At the r2SCAN + spin-orbit coupling level, free holes in monoclinic Bi$_{2}$OF$_{4}$ [C2/c] shows a Seebeck coefficient at 900 K (doping 1e+18 per cm³) of 802 μV/K, a Seebeck coefficient at 900 K (doping 1e+19 per cm³) of 603 μV/K, a Seebeck coefficient at 900 K (doping 1e+20 per cm³) of 405 μV/K and a Seebeck coefficient at 900 K (doping 1e+21 per cm³) of 208 μV/K.
At the r2SCAN + spin-orbit coupling level, conduction electrons in rhombohedral Mg$_{4}$TeSe$_{3}$ [R3m] shows a Seebeck coefficient at 900 K (doping 1e+18 per cm³) of -447 μV/K, a Seebeck coefficient at 900 K (doping 1e+19 per cm³) of -255 μV/K and a Seebeck coefficient at 900 K (doping 1e+20 per cm³) of -107 μV/K.
At the HSE06 + spin-orbit coupling level, free holes in tetragonal ZrGeTe [P4/nmm] shows a Seebeck coefficient at 900 K (doping 1e+21 per cm³) of 6 μV/K.
At the r2SCAN + spin-orbit coupling level, conduction electrons in trigonal CaBe$_{2}$P$_{2}$ [P$\bar{3}$m1] (remark: The undoped crystal's own electrons and holes change the coefficient by 10 μV/K or more up to 10¹⁸ per cm³ at 900 K, and the second set's often at heavier doping and lower temperature too. Those values hang on the gap, and on giving electrons and holes the same relaxation time. r2SCAN usually makes a gap too narrow. HSE06 gives these bands a gap of 1.36 eV) shows a Seebeck coefficient at 900 K (doping 1e+18 per cm³) of -586 μV/K, a Seebeck coefficient at 900 K (doping 1e+19 per cm³) of -523 μV/K, a Seebeck coefficient at 900 K (doping 1e+20 per cm³) of -327 μV/K and a Seebeck coefficient at 900 K (doping 1e+21 per cm³) of -135 μV/K.
At the HSE06 + spin-orbit coupling level, electrons in Pb2PdBr6 [P21/c] shows a Seebeck coefficient at 900 K (doping 1e+18 per cm³) of -741 μV/K, a Seebeck coefficient at 900 K (doping 1e+19 per cm³) of -543 μV/K, a Seebeck coefficient at 900 K (doping 1e+20 per cm³) of -344 μV/K and a Seebeck coefficient at 900 K (doping 1e+21 per cm³) of -140 μV/K.
According to r2SCAN + spin-orbit coupling, conduction electrons in tetragonal cesium octafluororhenate(VII) (CsReF$_{8}$) [P4/nmm] (remark: The electrons are so heavy that they may hop rather than move in bands, which the calculation assumes) has a Seebeck coefficient at 900 K (doping 1e+18 per cm³) of -812 μV/K, a Seebeck coefficient at 900 K (doping 1e+19 per cm³) of -613 μV/K, a Seebeck coefficient at 900 K (doping 1e+20 per cm³) of -414 μV/K and a Seebeck coefficient at 900 K (doping 1e+21 per cm³) of -209 μV/K.
According to r2SCAN + spin-orbit coupling, free holes in monoclinic bismuth oxyselenide (Bi$_{2}$O$_{2}$Se) [C2/c] (remark: The undoped crystal's own electrons and holes change the coefficient by 10 μV/K or more up to 10¹⁸ per cm³ at 900 K, and the second set's often at heavier doping and lower temperature too. Those values hang on the gap, and on giving electrons and holes the same relaxation time. r2SCAN usually makes a gap too narrow. HSE06 gives these bands a gap of 1.41 eV) has a Seebeck coefficient at 900 K (doping 1e+18 per cm³) of 512 μV/K, a Seebeck coefficient at 900 K (doping 1e+19 per cm³) of 602 μV/K, a Seebeck coefficient at 900 K (doping 1e+20 per cm³) of 408 μV/K and a Seebeck coefficient at 900 K (doping 1e+21 per cm³) of 212 μV/K.
At the HSE06 + spin-orbit coupling level, conduction electrons in monoclinic Cu$_{2}$Al$_{2}$TeSe$_{3}$ [C2] shows a Seebeck coefficient at 900 K (doping 1e+18 per cm³) of -423 μV/K, a Seebeck coefficient at 900 K (doping 1e+19 per cm³) of -233 μV/K and a Seebeck coefficient at 900 K (doping 1e+20 per cm³) of -96 μV/K.
According to HSE06 + spin-orbit coupling, free holes in triclinic Ba$_{3}$Te$_{4}$O$_{11}$ [P$\bar{1}$] (remark: The holes are so heavy that they may hop rather than move in bands, which the calculation assumes) has a Seebeck coefficient at 900 K (doping 1e+18 per cm³) of 771 μV/K, a Seebeck coefficient at 900 K (doping 1e+19 per cm³) of 572 μV/K, a Seebeck coefficient at 900 K (doping 1e+20 per cm³) of 373 μV/K and a Seebeck coefficient at 900 K (doping 1e+21 per cm³) of 168 μV/K.
At the HSE06 + spin-orbit coupling level, holes in BiGaO2S [P4mm] shows a Seebeck coefficient at 900 K (doping 1e+18 per cm³) of 807 μV/K, a Seebeck coefficient at 900 K (doping 1e+19 per cm³) of 609 μV/K, a Seebeck coefficient at 900 K (doping 1e+20 per cm³) of 413 μV/K and a Seebeck coefficient at 900 K (doping 1e+21 per cm³) of 228 μV/K.
At the r2SCAN + spin-orbit coupling level, conduction electrons in matlockite-type bismuth oxyiodide shows a Seebeck coefficient at 900 K (doping 1e+18 per cm³) of -556 μV/K, a Seebeck coefficient at 900 K (doping 1e+19 per cm³) of -358 μV/K, a Seebeck coefficient at 900 K (doping 1e+20 per cm³) of -167 μV/K and a Seebeck coefficient at 900 K (doping 1e+21 per cm³) of -79 μV/K.
According to HSE06 + spin-orbit coupling, conduction electrons in triclinic C$_{16}$H$_{8}$Cl$_{2}$Cu$_{2}$N$_{4}$O$_{2}$ [P$\bar{1}$] (remark: The electrons are so heavy that they may hop rather than move in bands, which the calculation assumes) has a Seebeck coefficient at 900 K (doping 1e+18 per cm³) of 329 μV/K, a Seebeck coefficient at 900 K (doping 1e+19 per cm³) of 100 μV/K, a Seebeck coefficient at 900 K (doping 1e+20 per cm³) of -300 μV/K and a Seebeck coefficient at 900 K (doping 1e+21 per cm³) of -114 μV/K.
At the HSE06 + spin-orbit coupling level, free holes in triclinic BiCuW$_{2}$O$_{8}$ [P$\bar{1}$] shows a Seebeck coefficient at 900 K (doping 1e+18 per cm³) of 779 μV/K, a Seebeck coefficient at 900 K (doping 1e+19 per cm³) of 580 μV/K, a Seebeck coefficient at 900 K (doping 1e+20 per cm³) of 382 μV/K and a Seebeck coefficient at 900 K (doping 1e+21 per cm³) of 181 μV/K.
At the HSE06 + spin-orbit coupling level, free holes in monoclinic CaBi$_{4}$S$_{7}$ [Cm] shows a Seebeck coefficient at 900 K (doping 1e+18 per cm³) of 588 μV/K, a Seebeck coefficient at 900 K (doping 1e+19 per cm³) of 492 μV/K, a Seebeck coefficient at 900 K (doping 1e+20 per cm³) of 301 μV/K and a Seebeck coefficient at 900 K (doping 1e+21 per cm³) of 126 μV/K.
At the r2SCAN + spin-orbit coupling level, free holes in orthorhombic Sr$_{2}$WO$_{5}$ [Pnma] shows a Seebeck coefficient at 900 K (doping 1e+18 per cm³) of 849 μV/K, a Seebeck coefficient at 900 K (doping 1e+19 per cm³) of 650 μV/K, a Seebeck coefficient at 900 K (doping 1e+20 per cm³) of 452 μV/K and a Seebeck coefficient at 900 K (doping 1e+21 per cm³) of 256 μV/K.
According to HSE06 + spin-orbit coupling, electrons in Ag2MoO4 [Fd-3m] has a Seebeck coefficient at 900 K (doping 1e+18 per cm³) of -740 μV/K, a Seebeck coefficient at 900 K (doping 1e+19 per cm³) of -542 μV/K, a Seebeck coefficient at 900 K (doping 1e+20 per cm³) of -351 μV/K and a Seebeck coefficient at 900 K (doping 1e+21 per cm³) of -191 μV/K.
At the r2SCAN + spin-orbit coupling level, conduction electrons in monoclinic TlHPO$_{3}$ [P2$_{1}$/c] shows a Seebeck coefficient at 900 K (doping 1e+18 per cm³) of -720 μV/K, a Seebeck coefficient at 900 K (doping 1e+19 per cm³) of -522 μV/K, a Seebeck coefficient at 900 K (doping 1e+20 per cm³) of -325 μV/K and a Seebeck coefficient at 900 K (doping 1e+21 per cm³) of -140 μV/K.
According to r2SCAN + spin-orbit coupling, free holes in orthorhombic zinc selenate (ZnSeO$_{4}$) [Cmcm] has a Seebeck coefficient at 900 K (doping 1e+18 per cm³) of 795 μV/K, a Seebeck coefficient at 900 K (doping 1e+19 per cm³) of 596 μV/K, a Seebeck coefficient at 900 K (doping 1e+20 per cm³) of 399 μV/K and a Seebeck coefficient at 900 K (doping 1e+21 per cm³) of 208 μV/K.
According to r2SCAN + spin-orbit coupling, free holes in tetragonal Hg$_{3}$BeS$_{4}$ [I$\bar{4}$2m] (remark: The undoped crystal's own electrons and holes change the coefficient by 10 μV/K or more up to 10¹⁸ per cm³ at 900 K, and the second set's often at heavier doping and lower temperature too. Those values hang on the gap, and on giving electrons and holes the same relaxation time. r2SCAN usually makes a gap too narrow. HSE06 gives these bands a gap of 1.38 eV) has a Seebeck coefficient at 900 K (doping 1e+18 per cm³) of 251 μV/K, a Seebeck coefficient at 900 K (doping 1e+19 per cm³) of 547 μV/K, a Seebeck coefficient at 900 K (doping 1e+20 per cm³) of 361 μV/K and a Seebeck coefficient at 900 K (doping 1e+21 per cm³) of 179 μV/K.
At the HSE06 + spin-orbit coupling level, conduction electrons in monoclinic sodium tellurite (Na$_{2}$TeO$_{3}$) [P2$_{1}$/c] shows a Seebeck coefficient at 900 K (doping 1e+18 per cm³) of -716 μV/K, a Seebeck coefficient at 900 K (doping 1e+19 per cm³) of -518 μV/K, a Seebeck coefficient at 900 K (doping 1e+20 per cm³) of -321 μV/K and a Seebeck coefficient at 900 K (doping 1e+21 per cm³) of -138 μV/K.
At the r2SCAN + spin-orbit coupling level, free holes in B2 silver fluoride (remark: The undoped crystal's own electrons and holes change the coefficient by 10 μV/K or more up to 10²¹ per cm³ at 300 K, up to 10²¹ at 600 K and up to 10²¹ at 900 K, and the second set's often at heavier doping and lower temperature too. Those values, of which some even have their sign reversed, hang on the overlap, and on giving electrons and holes the same relaxation time. r2SCAN can close a real gap. HSE06 gives these bands a gap of 1.18 eV) shows a Seebeck coefficient at 900 K (doping 1e+18 per cm³) of -39 μV/K, a Seebeck coefficient at 900 K (doping 1e+19 per cm³) of -38 μV/K, a Seebeck coefficient at 900 K (doping 1e+20 per cm³) of -21 μV/K and a Seebeck coefficient at 900 K (doping 1e+21 per cm³) of 124 μV/K.
At the r2SCAN + spin-orbit coupling level, conduction electrons in tetragonal Ba$_{2}$Sr$_{2}$Bi$_{2}$S [I4/mmm] (remark: The undoped crystal's own electrons and holes change the coefficient by 10 μV/K or more up to 10¹⁸ per cm³ at 600 K and up to 10¹⁹ at 900 K, and the second set's often at heavier doping and lower temperature too. Those values hang on the gap, and on giving electrons and holes the same relaxation time. r2SCAN usually makes a gap too narrow) shows a Seebeck coefficient at 900 K (doping 1e+18 per cm³) of -118 μV/K, a Seebeck coefficient at 900 K (doping 1e+19 per cm³) of -279 μV/K, a Seebeck coefficient at 900 K (doping 1e+20 per cm³) of -154 μV/K and a Seebeck coefficient at 900 K (doping 1e+21 per cm³) of -85 μV/K.
According to HSE06 + spin-orbit coupling, electrons in Sr5Se4S [I4/mmm] has a Seebeck coefficient at 900 K (doping 1e+18 per cm³) of -630 μV/K, a Seebeck coefficient at 900 K (doping 1e+19 per cm³) of -432 μV/K, a Seebeck coefficient at 900 K (doping 1e+20 per cm³) of -240 μV/K and a Seebeck coefficient at 900 K (doping 1e+21 per cm³) of -82 μV/K.
At the HSE06 + spin-orbit coupling level, holes in Ca2Bi2O2S3 [C2/m] shows a Seebeck coefficient at 900 K (doping 1e+18 per cm³) of 641 μV/K, a Seebeck coefficient at 900 K (doping 1e+19 per cm³) of 444 μV/K, a Seebeck coefficient at 900 K (doping 1e+20 per cm³) of 252 μV/K and a Seebeck coefficient at 900 K (doping 1e+21 per cm³) of 107 μV/K.
At the HSE06 + spin-orbit coupling level, holes in Ag2VO2(AsO4) [P-1] (remark: The holes are so heavy that they may hop rather than move in bands, which the calculation assumes) shows a Seebeck coefficient at 900 K (doping 1e+18 per cm³) of 827 μV/K, a Seebeck coefficient at 900 K (doping 1e+19 per cm³) of 629 μV/K, a Seebeck coefficient at 900 K (doping 1e+20 per cm³) of 430 μV/K and a Seebeck coefficient at 900 K (doping 1e+21 per cm³) of 232 μV/K.
At the HSE06 + spin-orbit coupling level, conduction electrons in tetragonal In$_{2}$AlSb$_{3}$ [I$\bar{4}$m2] shows a Seebeck coefficient at 900 K (doping 1e+18 per cm³) of -376 μV/K, a Seebeck coefficient at 900 K (doping 1e+19 per cm³) of -248 μV/K and a Seebeck coefficient at 900 K (doping 1e+20 per cm³) of -175 μV/K.
According to HSE06 + spin-orbit coupling, electrons in Ca2AlSbO6 [P21/c] has a Seebeck coefficient at 900 K (doping 1e+18 per cm³) of -545 μV/K, a Seebeck coefficient at 900 K (doping 1e+19 per cm³) of -348 μV/K and a Seebeck coefficient at 900 K (doping 1e+20 per cm³) of -165 μV/K.
At the HSE06 + spin-orbit coupling level, free holes in alpha-BaHf(PO$_{4}$)$_{2}$ shows a Seebeck coefficient at 900 K (doping 1e+18 per cm³) of 832 μV/K, a Seebeck coefficient at 900 K (doping 1e+19 per cm³) of 634 μV/K, a Seebeck coefficient at 900 K (doping 1e+20 per cm³) of 435 μV/K and a Seebeck coefficient at 900 K (doping 1e+21 per cm³) of 239 μV/K.
At the r2SCAN + spin-orbit coupling level, conduction electrons in monoclinic gallium(III) sulfide shows a Seebeck coefficient at 900 K (doping 1e+18 per cm³) of -508 μV/K, a Seebeck coefficient at 900 K (doping 1e+19 per cm³) of -315 μV/K, a Seebeck coefficient at 900 K (doping 1e+20 per cm³) of -163 μV/K and a Seebeck coefficient at 900 K (doping 1e+21 per cm³) of -118 μV/K.
According to HSE06, free holes in trigonal neodymium oxyselenide (Nd$_{2}$O$_{2}$Se) [P$\bar{3}$m1] has a Seebeck coefficient at 900 K (doping 1e+18 per cm³) of 703 μV/K, a Seebeck coefficient at 900 K (doping 1e+19 per cm³) of 505 μV/K, a Seebeck coefficient at 900 K (doping 1e+20 per cm³) of 308 μV/K and a Seebeck coefficient at 900 K (doping 1e+21 per cm³) of 122 μV/K.
At the HSE06 + spin-orbit coupling level, holes in WTeO6 [R-3] shows a Seebeck coefficient at 900 K (doping 1e+18 per cm³) of 848 μV/K, a Seebeck coefficient at 900 K (doping 1e+19 per cm³) of 650 μV/K, a Seebeck coefficient at 900 K (doping 1e+20 per cm³) of 452 μV/K and a Seebeck coefficient at 900 K (doping 1e+21 per cm³) of 256 μV/K.
At the r2SCAN + spin-orbit coupling level, free holes in orthorhombic rubidium peroxide (Rb$_{2}$O$_{2}$) [Immm] shows a Seebeck coefficient at 900 K (doping 1e+18 per cm³) of 789 μV/K, a Seebeck coefficient at 900 K (doping 1e+19 per cm³) of 591 μV/K, a Seebeck coefficient at 900 K (doping 1e+20 per cm³) of 394 μV/K and a Seebeck coefficient at 900 K (doping 1e+21 per cm³) of 206 μV/K.